Calculated properties

tetragonal NdCdIn2 [P4/mmm, no. 123]
functional: DFT (r2SCAN)
G: 40 GPa
Young's modulus of elasticity: 98 GPa

monoclinic NbO2F (niobium dioxide fluoride) [Cc, no. 9]
functional: DFT (r2SCAN)
hole effective mass m_h* at 4° from the (100) normal: 1.9 m₀
effective hole mass parallel to b: 2.8 m₀
hole band mass in a direction inclined at 4° to [001]: 3.1 m₀

Mn(C4H4N2)2(SeCN)2 [C2/m]
functional: hybrid DFT (HSE06)
calculated band gap: 2.50 eV

rhombohedral ordered Hg0.75Zn0.25S0.25Te0.75 [R3m, no. 160], shear strain of +5.4% between the [11-20] and [0001] directions
functional: GW (G0W0@r²SCAN)
remark: doubtful: the cell may not be fully relaxed
calculated band gap: 0.38 eV

rhombohedral ScH3 (scandium(III) hydride) [R-3c, no. 167]
functional: GW (G0W0@r²SCAN)
calculated band gap: 2.97 eV

monoclinic In7Sn4Bi [C2/m, no. 12]
functional: DFT (r2SCAN)
shortest In–Bi distance: 3.03 Å
d_NN(In–In): 3.03 Å
shortest In–Sn distance: 3.03 Å

orthorhombic Fe4O5 [Cmcm, no. 63]
functional: HSE06+D3
remark: D3 may have made this false
spin moment at the Fe site: 3.88 Bohr magnetons
spin moment at the O site: 0.20 Bohr magnetons

triclinic BaCuZn2F8 [P-1, no. 2]
functional: r²SCAN+U
zz component of the Ba electric-field-gradient tensor in its principal axis system: 14.6 ×10²¹ V/m²
barium electric field gradient (EFG) asymmetry parameter: 0.78
Ba quadrupolar coupling magnitude: 83.4 MHz
highest nuclear quadrupole resonance frequency of barium: 45.8 MHz
zz component of the Cu electric-field-gradient tensor in its principal axis system: 22.5 ×10²¹ V/m²
copper electric field gradient (EFG) asymmetry parameter: 1

rhombohedral BiCu2Sn4 [R-3m, no. 166]
functional: DFT (r2SCAN)
lowest optical-branch frequency at the BZ center (negative for an imaginary mode): 41.92 cm^-1

monoclinic Tb4N2Se3 [C2/m, no. 12]
functional: hybrid DFT (HSE06)
remark: 4f levels left out
calculated smallest valence-to-conduction band separation at the same k-point: 2.23 eV

ZrGeO4 [I41/amd], at 300 K
functional: DFT (r2SCAN)
frequency at 50% cumulative lattice thermal conductivity: 96 cm^-1
frequency at 90% cumulative lattice thermal conductivity: 235 cm^-1

triclinic C16H15ClN4O2 [P-1, no. 2]
functional: r²SCAN+rVV10
electron DOS effective mass: 9.7 m₀
effective DOS N_c (T = 300 K): 7.6e+20 cm⁻³
spacing of the two lowest CBs: 0.04 eV
m_h*: 8.8 m₀
hole density-of-states effective mass: 10 m₀
hole effective density of states (Nv) at 300 K: 7.9e+20 cm⁻³

triclinic PtS4F [P-1, no. 2]
functional: r²SCAN+rVV10
slope of E_g versus pressure: -153 meV/GPa
calculated band gap volume deformation potential: 1.86 eV
calculated hydrostatic deformation potential of the lowest direct gap (dE/d ln V): 1.92 eV
bulk modulus: 12.2 GPa

tetragonal Ba2Zr6PCl17 [I4/m, no. 87]
functional: r²SCAN+rVV10
spacing between the uppermost valence band and the next one of like spin: 1.75 eV

tetragonal CuInGeO4 [I-4, no. 82]
functional: DFT-PBEsol
formation enthalpy: -1.23 eV atom⁻¹

monoclinic Cs2Cu2PaSe4 [C2/m, no. 12]
functional: hybrid DFT (HSE06)
calculated band gap: 1.69 eV

orthorhombic Zr2AuC [Cmcm, no. 63]
functional: DFT (r2SCAN)
remark: metallic, and in good metals electrons carry most of the heat
bulk modulus divided by modulus of rigidity: 2.83
longitudinal wave velocity: 4.99 km/s
shear wave velocity: 2.45 km/s
Debye velocity: 2.75 km/s
Θ_D: 320 K
lower limit of lattice thermal conductivity: 0.84 W/(m K)

rhombohedral Sr2Cu15Ga2 [R-3m, no. 166]
functional: DFT (r2SCAN)
Ga quadrupolar coupling magnitude: 12.1 MHz
highest nuclear quadrupole resonance frequency of gallium: 6.05 MHz

cubic NbPtAl [F-43m, no. 216]
functional: DFT (r2SCAN)
calculated smallest valence-to-conduction band separation at the same k-point: 0.35 eV

hexagonal Cr3Fe3Ga2B [P-62m, no. 189]
functional: DFT (r2SCAN)
crystallographic density D_x: 7.28 g cm⁻³
energy relative to the most stable decomposition products: 214 meV/atom
cohesive energy per atom: 4.00 eV atom⁻¹
density of states at the Fermi energy: 0.48 per eV per atom

LiMn2O4 [C2/m], (001) surface, ending in half a plane of Mn over Li, from the bulk band edges
functional: hybrid DFT (HSE06)
surface ionization potential (IP): 4.65 eV

orthorhombic Sr2NiAuSn4 [Amm2, no. 38]
functional: DFT (r2SCAN)
formation enthalpy: -0.57 eV atom⁻¹

Sc4Pd2CuAg [R-3m]
functional: DFT (r2SCAN)
real relative permittivity (n² − k²) at 633 nm: -4.0
imaginary dielectric function ε_2(633 nm): 5.8

Dy5S4 [R-3m], (10-110) surface
functional: DFT (r2SCAN)
remark: on (1 0 −1 10), with the saddle 0.28 eV below the gas
r2SCAN activation energy for NH3 dissociation from the gas phase: 0.00 eV